Simulation summary

| Formula | Symmetry | Theory | Width of the fully spin-polarized energy window below the VBM [eV] | E_CBM(opposite spin) − E_CBM [eV] |
|---|---|---|---|---|
| VO₂ | No. 15 | r²SCAN+U | 1.65 | 0.68 |
| Na₃Sr₂EuBiSb₂ | No. 38 | r²SCAN+rVV10 | 0.77 | 0.25 |
| Bi₆CdNb₃O₁₈ | No. 1 | DFT-r2SCAN | 0.07 | 2.37 |
| double perovskite Ca₂FeOsO₆ | - | r²SCAN+U | 1.26 | 0.33 |
| AgPtF₆ | No. 2 | DFT-r2SCAN | 0.14 | 2.33 |
| Rb₅N₂I₄ | No. 10 | r²SCAN+rVV10 | 3.43 | 0.24 |
| In₂UI₄Cl₂ | No. 12 | r²SCAN+rVV10 | 0.60 | 0.86 |
| C₁₄H₂₈CoN₂O₁₆P₄ | No. 2 | r²SCAN+rVV10 | 1.05 | 1.10 |
| SrMn(SeO4)2 | R-3 | r²SCAN+U | 1.54 | 0.23 |
| Cs₂Co₂PaO₆ | No. 11 | r²SCAN+U | 0.29 | 1.33 |
| Ag₂PuF₆ | No. 71 | r²SCAN+U | 0.07 | 1.01 |
| BaFe₂F₇ | No. 14 | r²SCAN+U | 1.84 | 2.68 |
| CeMoO₄Cl | No. 7 | r²SCAN+U | 1.82 | 0.00 |